Computed values

Q: What does r²SCAN give for In12Ta(PF6)11F6 (P-3m1)?
A: The conventional cell volume (96 atoms) is 1459 Å³ and the volume per atom is 15.20 Å³.

Task: estimate the GGA-PBEsol result for terbium boride (Tb2B) (R-3m).
Answer: cell volume (hexagonal axes, Z = 3) 209.5 Å³

Q: What does r2SCAN+D3(BJ) give for Hf4N4At3Br (Fmm2)?
A: The unit cell volume is 1163 Å³ and the number of atoms in the cell is 48.

Q: What does r2SCAN+rVV10 give for potassium thallium lead chloride (KTl2PbCl5) (Cmc21)?
A: The unit cell volume (Z = 4) is 1151 Å³.

Task: estimate the HSE result for CdGa4Bi4Te (R3m).
Answer: unit cell volume (hexagonal axes, 30 atoms) 981.1 Å³

Task: estimate the r2SCAN+rVV10 result for KBa2Pu2O6F (Cmc21).
Answer: cell volume V (48 atoms) 854.9 Å³

Q: What does LDA give for Bi2Sb2S3TeSe2 (Cm)?
A: The unit-cell volume is 516.4 Å³ and the number of atoms in the cell is 20.

Task: estimate the r²SCAN result for the Nb-Pd-Al compound Nb2PdAl3 (P63/mmc).
Answer: cell volume (12 atoms) 187.2 Å³

Q: What does r2SCAN+rVV10 give for cesium tin oxide (Cs2Sn2O3) (Pmmn)?
A: The unit cell volume is 355.2 Å³ and the number of formula units Z is 2.

Task: estimate the GGA-PBEsol result for Pt2GeSi (Pmc21).
Answer: cell volume V 124.6 Å³ and number of formula units Z 2

Task: estimate the r²SCAN result for the Co-Ag compound CoAg7 (Fm-3m) (remark: not the ground state).
Answer: unit-cell volume (32 atoms) 535.8 Å³ and volume per atom 16.74 Å³

Task: estimate the PBE0 result for RbHf2Sb3O12 (R-3c).
Answer: volume of the unit cell (hexagonal axes, Z = 6) 2001 Å³ and volume per atom 18.53 Å³

Task: estimate the SevenNet-0 (machine-learned potential) result for zirconium tungsten titanium carbide (ZrW2TiC4) (C2/m).
Answer: cell volume 176.0 Å³ and number of formula units Z 2

Task: estimate the r²SCAN result for thallium ytterbium fluoride (TlYbF3) (Pm-3m).
Answer: unit cell volume 82.49 Å³ and number of atoms in the cell 5

Task: estimate the GGA-PBEsol result for Hg3PbS2Se2 (Cmm2).
Answer: unit cell volume 454.0 Å³ and number of formula units Z 2

Task: estimate the r²SCAN result for rhombohedral Cr2S3.
Answer: cell volume (hexagonal axes, Z = 6) 516.6 Å³

Q: What does r²SCAN give for Pb2HfZrO6 (Imm2)?
A: The unit-cell volume (20 atoms) is 288.9 Å³ and the volume per atom is 14.44 Å³.

Q: What does r2SCAN+rVV10 give for InGeSb (P31)?
A: The cell volume is 546.5 Å³, the number of atoms in the cell is 18 and the volume per atom is 30.36 Å³.

Q: What does r²SCAN give for the Sc-Pd-Zn compound Sc6PdZn5 (Cmmm)?
A: The conventional cell volume (Z = 2) is 440.4 Å³ and the volume per atom is 18.35 Å³.

Q: What does RPBE give for PtInSn (F-43m)?
A: The cell volume is 279.1 Å³ and the number of atoms in the cell is 12.

Q: What does r2SCAN+rVV10 give for In4SnTe4 (I-43m)?
A: The cell volume V is 2071 Å³, the number of formula units Z is 6 and the volume per atom is 38.36 Å³.

Q: What does vdW-DF2 give for GaCl3 (C2/m)?
A: The volume of the unit cell (Z = 4) is 493.0 Å³.

Task: estimate the LDA result for rhodium arsenide (RhAs) (P63/mmc).
Answer: unit-cell volume 62.58 Å³ and number of formula units Z 2

Q: What does Stillinger-Weber (force field) give for cadmium mercury zinc telluride (CdHg2Zn2Te5) (Imm2)?
A: The volume of the conventional unit cell is 630.0 Å³ and the number of formula units Z is 2.

Task: estimate the r²SCAN result for SrCaAg2Zn2 (P-3m1).
Answer: cell volume 145.1 Å³, number of formula units Z 1 and volume per atom 24.18 Å³

Q: What does r²SCAN give for gamma-brass Cu5Zn8?
A: The unit-cell volume (Z = 4) is 667.2 Å³ and the volume per atom is 12.83 Å³.

Task: estimate the rev-vdW-DF2 result for the La-Ag-Pb compound LaAgPb (P63mc).
Answer: conventional cell volume 168.3 Å³, number of atoms in the cell 6 and volume per atom 28.05 Å³

Task: estimate the GGA-PBEsol result for L10 FePt (P4/mmm).
Answer: unit cell volume 26.78 Å³ and number of atoms in the cell 2

Task: estimate the PET-MAD-S 1.6 (machine-learned potential) result for A15 Nb3Ge.
Answer: unit cell volume 137.7 Å³ and number of atoms in the cell 8

Task: estimate the GGA-PBEsol result for MgCN2 (R-3m).
Answer: unit cell volume (hexagonal axes, 12 atoms) 129.9 Å³ and volume per atom 10.82 Å³

Q: What does r²SCAN give for SrRhAl4Si2 (P4/mmm)?
A: The volume of the unit cell (Z = 1) is 146.7 Å³ and the volume per atom is 18.33 Å³.

Q: What does SCAN+rVV10 give for platinum nickel silicide (PtNi2Si4) (R-3m)?
A: The unit cell volume (hexagonal axes, Z = 3) is 279.8 Å³.